{"compound": "monoclinic Zr4CB3", "space_group": "P2/m", "method": "MACE-MPA-0 (machine-learned potential)", "unit cell volume [Å³]": 112.4, "number of atoms in the cell": 8}
{"compound": "rhombohedral BaSrCd2", "space_group": "R3m", "method": "DFT-HSE06", "unit cell volume (hexagonal axes, 12 atoms) [Å³]": 520.3}
{"compound": "cubic HgTe", "space_group": "F-43m", "method": "LAK", "cell volume V (Z = 4) [Å³]": 303.8}
{"compound": "orthorhombic Rb2NiSe2", "space_group": "Immm", "method": "DFT-r2SCAN", "conventional cell volume [Å³]": 281.2, "number of atoms in the cell": 10}
{"compound": "orthorhombic CaRh2Ga3", "space_group": "Cmcm", "method": "DFT-r2SCAN", "unit cell volume (24 atoms) [Å³]": 427.4}
{"compound": "rutile NbO2", "method": "DFT-r2SCAN", "cell volume [Å³]": 70.62, "number of atoms in the cell": 6}
{"compound": "MoB3", "space_group": "R-3m", "method": "r²SCAN+SOC", "cell volume (hexagonal axes) [Å³]": 219.5, "number of atoms in the cell": 24, "volume per atom [Å³]": 9.144}
{"compound": "monoclinic Ag2HgSnTe2Se2", "space_group": "C2", "method": "r²SCAN+rVV10", "unit-cell volume [Å³]": 486.2, "number of formula units Z": 2}
{"compound": "orthorhombic LaNiGe2", "space_group": "Cmcm", "method": "DFT-r2SCAN", "volume of the conventional unit cell [Å³]": 309.1, "number of formula units Z": 4}
{"compound": "tetragonal PtCu3Al4", "space_group": "P4/mmm", "method": "MACE-MPA-0 (machine-learned potential)", "unit-cell volume (Z = 1) [Å³]": 109.0}
{"compound": "orthorhombic Be2Zn3Se4Te", "space_group": "Imm2", "method": "DFT-r2SCAN", "conventional cell volume (20 atoms) [Å³]": 431.0, "volume per atom [Å³]": 21.55}
{"compound": "cubic HgCd3F8", "space_group": "Pm-3m", "method": "DFT-r2SCAN", "volume of the unit cell [Å³]": 160.1, "number of formula units Z": 1}
{"compound": "triclinic Bi2CuCoO6", "space_group": "P1", "method": "r²SCAN+U+rVV10", "volume of the conventional unit cell (10 atoms) [Å³]": 117.5}
{"compound": "CaLiSeF", "space_group": "P4/nmm", "method": "DFT-PBEsol", "volume of the conventional unit cell [Å³]": 133.2, "number of formula units Z": 2, "volume per atom [Å³]": 16.65}
{"compound": "CuInAl3GaO8", "space_group": "R3m", "method": "DFT-HSE06", "conventional cell volume (hexagonal axes, 42 atoms) [Å³]": 425.1, "volume per atom [Å³]": 10.12}
{"compound": "tetragonal In2SnS", "space_group": "I-42d", "method": "PET-OMat-S (machine-learned potential)", "unit cell volume (16 atoms) [Å³]": 516.8}